DFT results

zinc-blende GaAs (F-43m), element: Ga by DFT-PBEsol (remark: with PBEsol standing in) -> average ⁷¹Ga isotropic shielding 1378 ppm